Computed values

Sn5ZnO6 (space group P-3m1, No. 164)
functional: SevenNet-0 (machine-learned potential)
volume of the unit cell: 184.4 Å³
number of formula units Z: 1
volume per atom: 15.37 Å³

CrCoSi (space group P63/mmc, No. 194)
functional: DFT (PBEsol)
cell volume (6 atoms): 66.37 Å³

Mo3Rh (space group Fm-3m, No. 225)
functional: BEEF-vdW
volume of the unit cell: 249.9 Å³
number of atoms in the cell: 16

La3InHf5Se3S10 (space group Fmm2, No. 42)
functional: DFT (r2SCAN)
cell volume (176 atoms): 4280 Å³

ordered Sn0.5Si1.5GeC (space group P-4m2, No. 115)
functional: DFT (r2SCAN)
unit cell volume: 130.9 Å³
number of atoms in the cell: 8

Y(OH)2I (space group P21/m, No. 11)
functional: r2SCAN+rVV10
cell volume (12 atoms): 170.8 Å³

ordered Al0.5Ga0.5OCl (space group Pmm2, No. 25)
functional: optB88-vdW
volume of the unit cell: 93.60 Å³
number of atoms in the cell: 6

BeZn3SeTe2S (space group Pmm2)
functional: DFT (PBEsol)
cell volume V (8 atoms): 181.8 Å³

Rh2TaGa (space group Fm-3m, No. 225)
functional: DFT (r2SCAN)
unit cell volume (Z = 4): 238.1 Å³

CoWP (space group Pnma, No. 62)
functional: PET-OMat-S (machine-learned potential)
volume of the unit cell (Z = 4): 146.7 Å³
volume per atom: 12.23 Å³

cubic Laves phase SrIr2
functional: PET-OMAD-S (machine-learned potential)
unit cell volume: 445.5 Å³
number of formula units Z: 8
volume per atom: 18.56 Å³

Rb2Ra2V3F12 (space group P-3m1, No. 164)
functional: r2SCAN+rVV10
unit cell volume (Z = 1): 286.1 Å³
volume per atom: 15.06 Å³

Ac2CuSbTe2Se3 (space group Pnma, No. 62)
functional: DFT (r2SCAN)
unit cell volume (36 atoms): 1039 Å³
volume per atom: 28.87 Å³

Ag2CoGe2Te5 (space group Pca21)
functional: r2SCAN+rVV10
unit cell volume (80 atoms): 1980 Å³

SO3 (space group P21/c, No. 14)
functional: rVV10
unit cell volume (Z = 4): 211.4 Å³

Ta5Pt (space group Cmmm, No. 65)
functional: hybrid DFT (HSE06)
unit cell volume (12 atoms): 208.6 Å³

Ti2RuGa3 (space group P63/mmc, No. 194)
functional: DFT (r2SCAN)
volume of the unit cell (12 atoms): 181.2 Å³

Be3AlN3 (space group R-3)
functional: DFT (r2SCAN)
volume of the conventional unit cell (hexagonal axes, 42 atoms): 305.8 Å³

CaGd3Si8 (space group R32, No. 155)
functional: PBE+U
unit cell volume (hexagonal axes): 754.6 Å³
number of formula units Z: 3

NaAlI4 (space group I-4, No. 82)
functional: hybrid DFT (HSE06)
unit cell volume: 596.2 Å³
number of atoms in the cell: 12

AgReF6 (space group P42/mcm)
functional: DFT (r2SCAN)
unit cell volume (16 atoms): 231.4 Å³

O1-NiO2 (space group P-3m1, No. 164)
functional: rev-vdW-DF2
cell volume (3 atoms): 29.52 Å³

Zr4CoPd (space group P4/mmm, No. 123)
functional: EAM (force field)
volume of the unit cell (Z = 1): 117.7 Å³

NaHSO4 (space group P21/c)
functional: r2SCAN+rVV10
conventional cell volume: 331.0 Å³
number of formula units Z: 4
volume per atom: 11.82 Å³